{"compound": "Zr2NiGe2 (zirconium nickel germanide)", "space_group": "C2/m", "method": "r2SCAN meta-GGA", "unit cell volume (Z = 4) [Å³]": 337.0}
{"compound": "vacancy-ordered double perovskite Cs2PbCl6", "space_group": "Fm-3m", "method": "PBEsol+D3(BJ)", "conventional cell volume [Å³]": 1036, "number of atoms in the cell": 36, "volume per atom [Å³]": 28.78}
{"compound": "Ge7S2Se2Te3", "space_group": "R-3m", "method": "r2SCAN meta-GGA", "cell volume (hexagonal axes) [Å³]": 975.5, "number of atoms in the cell": 42, "volume per atom [Å³]": 23.23}
{"compound": "Sc3AuGa2", "space_group": "P4/mmm", "method": "r2SCAN meta-GGA", "unit cell volume [Å³]": 113.8, "number of atoms in the cell": 6}
{"compound": "B2 RuAl", "space_group": "Pm-3m", "method": "revPBE", "volume of the conventional unit cell [Å³]": 27.39, "number of atoms in the cell": 2}
{"compound": "GaB5As6", "space_group": "Pmm2", "method": "rSCAN", "volume of the conventional unit cell [Å³]": 180.3, "number of formula units Z": 1, "volume per atom [Å³]": 15.03}
{"compound": "La2TiN2S2", "space_group": "I4/mmm", "method": "SevenNet-l3i5 (machine-learned potential)", "conventional cell volume [Å³]": 249.3, "number of atoms in the cell": 14}
{"compound": "AgBSi", "space_group": "P63/mmc", "method": "BLYP", "remark": "doubtful: it relaxed to a cell whose proportions differ from the given one's by over 8%", "unit-cell volume [Å³]": 94.65, "number of atoms in the cell": 6, "volume per atom [Å³]": 15.78}
{"compound": "ZrMoGe4", "space_group": "F222", "method": "r2SCAN meta-GGA", "conventional cell volume [Å³]": 399.9, "number of atoms in the cell": 24, "volume per atom [Å³]": 16.66}
{"compound": "Na4Ag2Se3 (sodium silver selenide)", "space_group": "Immm", "method": "HSE06 hybrid DFT", "conventional cell volume [Å³]": 438.5, "number of atoms in the cell": 18}
{"compound": "CoSnO3 (cobalt tin oxide)", "space_group": "R3c", "method": "r²SCAN+U", "cell volume V (hexagonal axes, 30 atoms) [Å³]": 338.4}
{"compound": "tetragonal InTe", "space_group": "I4/mcm", "method": "DFT (PBE)", "unit cell volume [Å³]": 538.5, "number of atoms in the cell": 16}
{"compound": "Hg4ZnS5 (mercury zinc sulfide)", "space_group": "R3m", "method": "r2SCAN meta-GGA", "conventional cell volume (hexagonal axes) [Å³]": 740.0, "number of formula units Z": 3}
{"compound": "CoPd8", "space_group": "I4/mmm", "method": "HISS", "unit-cell volume [Å³]": 266.1, "number of atoms in the cell": 18}
{"compound": "Ni3SSe2", "space_group": "Cmcm", "method": "DFT (PBE)", "volume of the unit cell (24 atoms) [Å³]": 418.7}
{"compound": "KCuSe2 (potassium copper selenide)", "space_group": "Pmmm", "method": "r²SCAN+rVV10", "volume of the unit cell (Z = 1) [Å³]": 105.8}
{"compound": "Co(VO)2(PO4)2·4H2O", "space_group": "I4/m", "method": "r²SCAN+U", "conventional cell volume [Å³]": 522.2, "number of formula units Z": 2}
{"compound": "intermetallic Cr2FeNi3", "space_group": "P4/mmm", "method": "DFT (PBEsol)", "unit cell volume (Z = 1) [Å³]": 63.92}
{"compound": "CdZn3SiO6", "space_group": "R3m", "method": "DFT (PBEsol)", "unit cell volume (hexagonal axes, Z = 3) [Å³]": 372.7}
{"compound": "intermetallic Zr3Ti3Sn2", "space_group": "P-6m2", "method": "r2SCAN meta-GGA", "unit cell volume [Å³]": 161.8, "number of formula units Z": 1}
{"compound": "K3Ga2Sb2", "space_group": "Immm", "method": "r²SCAN+rVV10", "unit cell volume [Å³]": 470.0, "number of formula units Z": 2}
{"compound": "In2SeS", "space_group": "P-3m1", "method": "revPBE+D3(BJ)", "volume of the conventional unit cell [Å³]": 221.3, "number of atoms in the cell": 8, "volume per atom [Å³]": 27.66}
{"compound": "CrNi5Cu2", "space_group": "I4/mmm", "method": "DFT (PBEsol)", "unit-cell volume (Z = 2) [Å³]": 170.6}
{"compound": "intermetallic IrPt2NiAl4", "space_group": "Pmm2", "method": "DFT (PBEsol)", "unit-cell volume (Z = 1) [Å³]": 108.1}